Calculated properties

| Crystal | Symmetry | Functional | Result |
|---|---|---|---|
| SnSi3 | P3m1 | PBE | cell volume V 95.74 Å³; number of atoms in the cell 4 |
| K2CuBAs2 | C2/m | r2SCAN+rVV10 | unit cell volume (12 atoms) 323.4 Å³ |
| Al2Se5 | I4/m | r2SCAN | conventional cell volume 353.4 Å³; number of formula units Z 2 |
| Dy8MnGa3 | P63mc | PBE | volume of the conventional unit cell (Z = 2) 604.8 Å³; volume per atom 25.20 Å³ |
| Cu2AuBi | F-43m | PBEsol | conventional cell volume 279.6 Å³; number of atoms in the cell 16 |
| LiAgMn2TiSe6 | P312 | PBEsol | volume of the conventional unit cell 213.8 Å³; number of formula units Z 1; volume per atom 19.44 Å³ |
| LuTiSi | P4/nmm | r2SCAN | cell volume V (6 atoms) 116.3 Å³ |
| ZrRu6Al5 | Immm | r2SCAN | volume of the conventional unit cell 335.3 Å³; number of atoms in the cell 24 |
| Zn2SnSiO6 | R3 | r2SCAN | cell volume (hexagonal axes) 293.8 Å³; number of formula units Z 3 |
| Re2S2SeTe | P3m1 | LDA | cell volume (6 atoms) 113.0 Å³ |
| CuGaSnTe4 | I-4 | HSE06 | cell volume V (14 atoms) 443.0 Å³ |
| ReF4 | C2/m | r2SCAN | cell volume (Z = 4) 322.0 Å³ |
| BaHfP2O8 | P-3m1 | MACE-MPA-0+D3(BJ) (machine-learned potential) | unit cell volume (Z = 1) 182.9 Å³ |
| HfTaO3N | P21 | HSE06 | cell volume V (12 atoms) 133.4 Å³; volume per atom 11.12 Å³ |
| Li6NiCl8 | Fm-3m | LDA | conventional cell volume 968.9 Å³; number of atoms in the cell 60; volume per atom 16.15 Å³ |
| demicheleite-(Cl) (BiSCl) | Pnma | r2SCAN+rVV10 | cell volume V (12 atoms) 316.2 Å³; volume per atom 26.35 Å³ |